crystal	symmetry	theory	remark	result
monoclinic Cu2Sr4O7	P21/c, #14	r2SCAN + spin-orbit coupling	The undoped crystal's own electrons and holes change the coefficient by 10 μV/K or more up to 10¹⁹ per cm³ at 900 K, and the second set's often at heavier doping and lower temperature too. Those values hang on the gap, and on giving electrons and holes the same relaxation time. r2SCAN usually makes a gap too narrow	undoped Seebeck coefficient (third, 600 K) -540 μV/K
orthorhombic In2La2BaS7	Pbam, #55	r2SCAN + spin-orbit coupling	-	undoped Seebeck coefficient (900 K) -743 μV/K
tetragonal SnZrTe	P4/nmm, #129	r2SCAN + spin-orbit coupling	The undoped crystal's own electrons and holes change the coefficient by 10 μV/K or more up to 10²⁰ per cm³ at 300 K, up to 10²¹ at 600 K and up to 10²¹ at 900 K, and the second set's often at heavier doping and lower temperature too. Those values hang on the overlap, and on giving electrons and holes the same relaxation time. r2SCAN can close a real gap. HSE06 gives these bands no gap	undoped Seebeck coefficient (a, 300 K) 9 μV/K; undoped Seebeck coefficient (a, 600 K) 19 μV/K; undoped Seebeck coefficient (a, 900 K) 26 μV/K; undoped Seebeck coefficient (c, 300 K) -38 μV/K; undoped Seebeck coefficient (c, 600 K) -27 μV/K; undoped Seebeck coefficient (c, 900 K) -18 μV/K
monoclinic Al2Sr3P4	C2/c, #15	HSE06 + spin-orbit coupling	-	undoped Seebeck coefficient (900 K) 218 μV/K
Na2AuSb	Cmcm	r2SCAN + spin-orbit coupling	The undoped crystal's own electrons and holes change the coefficient by 10 μV/K or more up to 10¹⁹ per cm³ at 600 K and up to 10¹⁹ at 900 K, and the second set's often at heavier doping and lower temperature too. Those values, of which some even have their sign reversed, hang on the gap, and on giving electrons and holes the same relaxation time. r2SCAN usually makes a gap too narrow. HSE06 gives these bands a gap of 0.53 eV	undoped Seebeck coefficient (c, 300 K) 46 μV/K; undoped Seebeck coefficient (c, 600 K) -1 μV/K; undoped Seebeck coefficient (c, 900 K) -38 μV/K
trigonal Pt2TlS3	P-3m1, #164	HSE06 + spin-orbit coupling	-	undoped Seebeck coefficient (900 K) -228 μV/K
monoclinic ScSe2	C2/m, #12	r2SCAN + spin-orbit coupling	The undoped crystal's own electrons and holes change the coefficient by 10 μV/K or more up to 10¹⁹ per cm³ at 600 K and up to 10¹⁹ at 900 K, and the second set's often at heavier doping and lower temperature too. Those values hang on the gap, and on giving electrons and holes the same relaxation time. r2SCAN usually makes a gap too narrow. HSE06 gives these bands a gap of 0.87 eV	undoped Seebeck coefficient (best conducting, 300 K) 342 μV/K; undoped Seebeck coefficient (best conducting, 600 K) 219 μV/K; undoped Seebeck coefficient (best conducting, 900 K) -117 μV/K; undoped Seebeck coefficient (second, 300 K) -165 μV/K; undoped Seebeck coefficient (second, 600 K) -127 μV/K; undoped Seebeck coefficient (second, 900 K) 165 μV/K
lautite (CuAsS)	-	HSE06 + spin-orbit coupling	-	undoped Seebeck coefficient (c, 300 K) 67 μV/K; undoped Seebeck coefficient (c, 600 K) 197 μV/K; undoped Seebeck coefficient (c, 900 K) 204 μV/K
rhombohedral bismuth	R-3m, #166	r2SCAN + spin-orbit coupling	The undoped crystal's own electrons and holes change the coefficient by 10 μV/K or more up to 10¹⁹ per cm³ at 300 K, up to 10²⁰ at 600 K and up to 10²⁰ at 900 K, and the second set's often at heavier doping and lower temperature too. Those values, of which some even have their sign reversed, hang on the overlap, and on giving electrons and holes the same relaxation time. r2SCAN can close a real gap. HSE06 gives these bands no gap	undoped Seebeck coefficient (300 K) -78 μV/K; undoped Seebeck coefficient (600 K) -33 μV/K; undoped Seebeck coefficient (900 K) -12 μV/K
tetragonal Al2CaTe4	P4/nbm, #125	HSE06 + spin-orbit coupling	-	undoped Seebeck coefficient (a, 900 K) -452 μV/K; undoped Seebeck coefficient (c, 900 K) -485 μV/K
chalcopyrite SnMgP2	-	r2SCAN + spin-orbit coupling	-	undoped Seebeck coefficient (a, 900 K) -366 μV/K; undoped Seebeck coefficient (c, 900 K) -274 μV/K
hexagonal SnAuTb	P63mc, #186	r2SCAN + spin-orbit coupling	The undoped crystal's own electrons and holes change the coefficient by 10 μV/K or more up to 10²⁰ per cm³ at 300 K, up to 10²⁰ at 600 K and up to 10²⁰ at 900 K, and the second set's often at heavier doping and lower temperature too. Those values, of which some even have their sign reversed, hang on the overlap, and on giving electrons and holes the same relaxation time. r2SCAN can close a real gap. In the DFT code and without spin-orbit coupling, HSE06 gives these bands no gap	undoped Seebeck coefficient (a, 300 K) -13 μV/K; undoped Seebeck coefficient (a, 600 K) -14 μV/K; undoped Seebeck coefficient (a, 900 K) -11 μV/K; undoped Seebeck coefficient (c, 300 K) -39 μV/K; undoped Seebeck coefficient (c, 600 K) -61 μV/K; undoped Seebeck coefficient (c, 900 K) -68 μV/K
rhombohedral V2Ba3Se8	R-3m, #166	r2SCAN + spin-orbit coupling	The undoped crystal's own electrons and holes change the coefficient by 10 μV/K or more up to 10¹⁸ per cm³ at 900 K, and the second set's often at heavier doping and lower temperature too. Those values hang on the gap, and on giving electrons and holes the same relaxation time. r2SCAN usually makes a gap too narrow. HSE06 gives these bands a gap of 1.50 eV	undoped Seebeck coefficient (600 K) 610 μV/K; undoped Seebeck coefficient (900 K) 448 μV/K
Mg2HgZn2Se5	I-4m2	r2SCAN + spin-orbit coupling	-	undoped Seebeck coefficient (900 K) -560 μV/K
rhombohedral AuCoSe2	R-3m, #166	HSE06 + spin-orbit coupling	-	undoped Seebeck coefficient (a, 300 K) 81 μV/K; undoped Seebeck coefficient (a, 600 K) 1 μV/K; undoped Seebeck coefficient (a, 900 K) -26 μV/K; undoped Seebeck coefficient (c, 300 K) -274 μV/K; undoped Seebeck coefficient (c, 600 K) -213 μV/K; undoped Seebeck coefficient (c, 900 K) -194 μV/K
hexagonal AlGaTe2	P-6m2, #187	HSE06 + spin-orbit coupling	-	undoped Seebeck coefficient (a, 600 K) -532 μV/K; undoped Seebeck coefficient (a, 900 K) -398 μV/K; undoped Seebeck coefficient (c, 600 K) 797 μV/K; undoped Seebeck coefficient (c, 900 K) 563 μV/K
tetragonal Cr4BiAgO14	I4, #79	r2SCAN + spin-orbit coupling	The holes are so heavy that they may hop rather than move in bands, which the calculation assumes	undoped Seebeck coefficient (a, 900 K) -922 μV/K; undoped Seebeck coefficient (c, 900 K) -585 μV/K
orthorhombic NiPt2Ge	Fmmm, #69	HSE06 + spin-orbit coupling	-	undoped Seebeck coefficient (a, 300 K) 16 μV/K; undoped Seebeck coefficient (a, 600 K) 19 μV/K; undoped Seebeck coefficient (a, 900 K) 7 μV/K; undoped Seebeck coefficient (b, 300 K) 14 μV/K; undoped Seebeck coefficient (b, 600 K) 19 μV/K; undoped Seebeck coefficient (b, 900 K) 10 μV/K
rhombohedral BiSiTe3	R-3, #148	r2SCAN + spin-orbit coupling	The undoped crystal's own electrons and holes change the coefficient by 10 μV/K or more up to 10¹⁹ per cm³ at 600 K and up to 10¹⁹ at 900 K, and the second set's often at heavier doping and lower temperature too. Those values, of which some even have their sign reversed, hang on the gap, and on giving electrons and holes the same relaxation time. r2SCAN usually makes a gap too narrow. HSE06 gives these bands a gap of 0.39 eV	undoped Seebeck coefficient (a, 300 K) -368 μV/K; undoped Seebeck coefficient (a, 600 K) -210 μV/K; undoped Seebeck coefficient (a, 900 K) -124 μV/K; undoped Seebeck coefficient (c, 300 K) 345 μV/K; undoped Seebeck coefficient (c, 600 K) 324 μV/K; undoped Seebeck coefficient (c, 900 K) 281 μV/K
beta-vanadium pentoxide	-	r2SCAN + spin-orbit coupling	-	undoped Seebeck coefficient (900 K) -708 μV/K
monoclinic GaCd2CuS4	Cm, #8	r2SCAN + spin-orbit coupling	The undoped crystal's own electrons and holes change the coefficient by 10 μV/K or more up to 10¹⁸ per cm³ at 300 K, up to 10¹⁹ at 600 K and up to 10²⁰ at 900 K, and the second set's often at heavier doping and lower temperature too. Those values, of which some even have their sign reversed, hang on the gap, and on giving electrons and holes the same relaxation time. r2SCAN usually makes a gap too narrow. HSE06 gives these bands a gap of 1.13 eV	undoped Seebeck coefficient (300 K) -302 μV/K; undoped Seebeck coefficient (600 K) -166 μV/K; undoped Seebeck coefficient (900 K) -130 μV/K
monoclinic Zn2HgTe3	Cc, #9	r2SCAN + spin-orbit coupling	The undoped crystal's own electrons and holes change the coefficient by 10 μV/K or more up to 10¹⁸ per cm³ at 900 K, and the second set's often at heavier doping and lower temperature too. Those values hang on the gap, and on giving electrons and holes the same relaxation time. r2SCAN usually makes a gap too narrow. HSE06 gives these bands a gap of 1.14 eV	undoped Seebeck coefficient (600 K) -432 μV/K; undoped Seebeck coefficient (900 K) -280 μV/K
orthorhombic palladium diselenide	-	r2SCAN + spin-orbit coupling	The undoped crystal's own electrons and holes change the coefficient by 10 μV/K or more up to 10²⁰ per cm³ at 300 K, up to 10²⁰ at 600 K and up to 10²⁰ at 900 K, and the second set's often at heavier doping and lower temperature too. Those values, of which some even have their sign reversed, hang on the overlap, and on giving electrons and holes the same relaxation time. r2SCAN can close a real gap. HSE06 gives these bands a gap of 0.57 eV	undoped Seebeck coefficient (c, 300 K) 108 μV/K; undoped Seebeck coefficient (c, 600 K) 109 μV/K; undoped Seebeck coefficient (c, 900 K) 106 μV/K
monoclinic Be2Si2AsP3	C2, #5	HSE06 + spin-orbit coupling	-	undoped Seebeck coefficient (900 K) -27 μV/K